Within r2SCAN+U, trigonal LiCoRuF6 (P-31c, trigonal) is found to have a volume of 10.9 Å³ per atom.